Calculations on matlockite-type PbBrF with MS2 yield an elastic constant C33 of 30.6 GPa, an elastic constant C44 of 19.3 GPa and an elastic constant C66 of 29.8 GPa.
When GdB6 (Pm-3m) is measured, the C44 is 42 GPa (single crystal, 200 K, ultrasonic). With rev-vdW-DF2, we obtain for GdB$_{6}$ in Pm-3m an elastic constant C33 of 466 GPa, an elastic constant C44 of 52.1 GPa and an elastic constant C66 of 52.1 GPa.
With HSE06, we obtain for V$_{3}$C$_{2}$ in R-3c an elastic constant C33 of 517.3 GPa, an elastic constant C44 of 143.7 GPa, a Poisson's ratio (Hill average) of 0.305, a longitudinal speed of sound in a polycrystal of 8.910 km/s, a transverse speed of sound in a polycrystal of 4.718 km/s and an elastic Debye temperature of 730.6 K.
With PBEsol, we obtain for Zn$_{2}$GeSiSb$_{4}$ in I-42m an elastic constant C33 of 80.26 GPa, an elastic constant C44 of 36.12 GPa, a Poisson's ratio (Hill average) of 0.285, a longitudinal speed of sound in a polycrystal of 4.100 km/s, a transverse speed of sound in a polycrystal of 2.248 km/s and an elastic Debye temperature of 247.0 K.
Calculations on Sb4Te3SeBr4 in P3m1 with LDA yield an elastic constant C33 of 36.55 GPa, an elastic constant C44 of 16.34 GPa, a highest zone-centre vibration of the computed cell of 200.6 cm⁻¹, an energy of mixing from SbTeBr and SbSeBr in the P3m1 structure of 3.571 meV/atom and a Poisson's ratio (Hill average) of 0.263.
Calculations on Bi$_{2}$BaO$_{4}$ in R-3m with HSE06+D3 yield an elastic constant C33 of 33.82 GPa, an elastic constant C44 of 3.35 GPa and a Poisson's ratio (Hill average) of 0.412.
With PBEsol, we obtain for Ni$_{6}$Ti$_{7}$ in R-3m an elastic constant C33 of 248.8 GPa, an elastic constant C44 of 56.34 GPa, a Poisson's ratio (Hill average) of 0.303, a longitudinal speed of sound in a polycrystal of 6.385 km/s, a transverse speed of sound in a polycrystal of 3.393 km/s and an elastic Debye temperature of 477.7 K.
Calculations on MoCoAs$_{2}$ in P6$_{3}$/mmc with HSE06 yield an elastic constant C33 of 336.1 GPa, an elastic constant C44 of 155.6 GPa, a Poisson's ratio (Hill average) of 0.267, a longitudinal speed of sound in a polycrystal of 6.234 km/s, a transverse speed of sound in a polycrystal of 3.515 km/s and an elastic Debye temperature of 477.4 K.
With PBEsol, we obtain for ZnAgSbO$_{4}$ in I-4 an elastic constant C33 of 54.99 GPa, an elastic constant C44 of 14.47 GPa, a Poisson's ratio (Hill average) of 0.419, a longitudinal speed of sound in a polycrystal of 3.611 km/s, a transverse speed of sound in a polycrystal of 1.345 km/s and an elastic Debye temperature of 178.7 K.
Calculations on Al$_{4}$FeSc$_{2}$Si$_{2}$ in I4/mmm with HSEsol yield an elastic constant C33 of 224.2 GPa, an elastic constant C44 of 60.29 GPa, a Poisson's ratio (Hill average) of 0.250, a longitudinal speed of sound in a polycrystal of 7.536 km/s, a transverse speed of sound in a polycrystal of 4.351 km/s and an elastic Debye temperature of 569.2 K.
Calculations on GaAu$_{2}$PdSc$_{4}$ in R-3m with r²SCAN yield an elastic constant C33 of 184.3 GPa, an elastic constant C44 of 37.45 GPa, a Poisson's ratio (Hill average) of 0.337, a longitudinal speed of sound in a polycrystal of 4.439 km/s, a transverse speed of sound in a polycrystal of 2.204 km/s and an elastic Debye temperature of 276.5 K.
With PBEsol, we obtain for Cu$_{3}$SbTe$_{4}$ in I-42m an elastic constant C33 of 73.29 GPa, an elastic constant C44 of 24.96 GPa, a Poisson's ratio (Hill average) of 0.355, a longitudinal speed of sound in a polycrystal of 3.617 km/s, a transverse speed of sound in a polycrystal of 1.715 km/s and an elastic Debye temperature of 191.1 K.
Calculations on rock-salt BaSe in Fm-3m with vdW-DF2 yield an elastic constant C33 of 77.4 GPa, an elastic constant C44 of 15.4 GPa and an elastic constant C66 of 15.4 GPa.
With revPBE+D3, we obtain for wolframite-type WMgO$_{4}$ an elastic constant C33 of 277 GPa, an elastic constant C44 of 73.1 GPa and an elastic constant C66 of 42.0 GPa.
With HSE06, we obtain for RhRuCaP$_{2}$ in I-4m2 an elastic constant C33 of 190.5 GPa, an elastic constant C44 of 92.57 GPa, a Poisson's ratio (Hill average) of 0.219, a longitudinal speed of sound in a polycrystal of 6.552 km/s, a transverse speed of sound in a polycrystal of 3.930 km/s and an elastic Debye temperature of 518.9 K.
Experimentally, SiC (4H, P63mc) at ambient pressure has a C33 of 553 GPa (300 K), a Poisson's ratio of 0.14, a longitudinal speed of sound of 13.5 km/s and a Debye temperature of 1300 K (300 K). Experimentally, SiC (hexagonal (4H, 6H), P63mc) at ambient pressure has a C44 of 169 GPa (single crystal, one value given for both 4H and 6H). Experimentally, SiC (phase not stated) at ambient pressure has a transverse speed of sound of 7.5 km/s (ceramic, 298 K, hot-pressed). Calculations on 4H-SiC (at a pressure of 5 GPa) with r²SCAN yield an elastic constant C33 of 608.6 GPa, an elastic constant C44 of 176.1 GPa, a Poisson's ratio (Hill average) of 0.171, a longitudinal speed of sound in a polycrystal of 12.62 km/s, a transverse speed of sound in a polycrystal of 7.951 km/s and an elastic Debye temperature of 1205 K.